Calculated properties

r²SCAN+D3(BJ) gives a two-dimensional (2D) nanosheet of GeSeTe (space group P3m1) (1 layer thick) a density of states within about 0.2 eV of the Fermi level of 0.437 states/eV per atom.
r²SCAN+rVV10 gives the (112) surface of Al2SbAs (space group P-4m2) a surface ionization energy of 5.3 eV.
DFT-r2SCAN gives InCuSc (space group P-62m) a states at the Fermi level of 0.33 per eV per atom.
DFT-PBEsol gives Al4Co5Si (space group P4/mmm) a lowest optical phonon at the zone centre (negative if imaginary) of 105.6 cm⁻¹.
DFT-r2SCAN gives RhTi (space group Cmmm) a colour CIELAB (L*) of 77, a colour CIELAB (a*) of 5, a colour CIELAB (b*) of 3 and a colour CIELAB (C*) of 6.
DFT-PBEsol gives Ti3Ag4 (space group I4/mmm) a lowest optical phonon at the zone centre (negative if imaginary) of 86.29 cm⁻¹.
r²SCAN+rVV10 predicts that BiPrK2S4 (space group P2/m) has an electron mass (along b) of 0.21 m_e, an electron mass (at 3° from the normal to the bc plane) of 0.87 m_e and an electron mass (at 3° from c) of 2.1 m_e.
vdW-DF3-opt2 gives the (110) surface of Hf2ZrC3 (space group I4/mmm) (4.6 Å film) a density of states within about 0.2 eV of the Fermi level of 0.119 states/eV per atom.
r²SCAN+rVV10 predicts that Pd2Se3 (space group R-3m) has a density of 7.65 g/cm³, an energy above competing phases of 46 meV/atom, a cohesive energy of 3.70 eV/atom and a states at Fermi level of 0.32 per eV per atom.
vdW-DF-cx predicts that Sn2CdZn3O6 (space group P4mm) has a calculated band gap of 0.0 eV.
r²SCAN+rVV10 shifted to the HSE06 gap gives RuAg2Cl6 (space group P-1) a calculated onset above band gap of 0.00 eV, an onset of direct absorption at 10 per μm of 1.39 eV, a direct absorption at 589 nm of 26 per μm and an efficiency of an ideal solar cell 0.5 μm thick by direct absorption of 33.6 %.
HSE06 + SOC gives holes in SrAgAsO4 (space group Cmcm) a Seebeck coefficient at 300 K (doping 1e+18 per cm³) of 659 μV/K, a Seebeck coefficient at 300 K (doping 1e+19 per cm³) of 461 μV/K, a Seebeck coefficient at 300 K (doping 1e+20 per cm³) of 268 μV/K and a Seebeck coefficient at 300 K (doping 1e+21 per cm³) of 110 μV/K.